{"formula": "W2VN3", "sg": "P-6m2", "case": "in the Nb2VN3 lattice", "xc": "r2SCAN meta-GGA", "resistivity from phonons at 300 K (along c) [μΩ cm]": 25.75, "electron-phonon coupling constant λ": 0.908, "electrons' mean free path at 300 K [nm]": 2.816}
{"formula": "B11 TiAg", "xc": "DFT (PBEsol)", "remark": "doubtful", "resistivity from phonons at 300 K (along c) [μΩ cm]": 14.23, "electron-phonon coupling constant λ": 0.141}